compound & functional & remark & valence offset (film less substrate) [eV] & conduction offset (film less substrate) [eV] \\
\hline
Dy2O3(110) (Ia-3)/In2O3(110) (Ia-3) heterojunction & r²SCAN+rVV10 with HSE06 band edges & 4f levels left out & -0.257 & 2.63 \\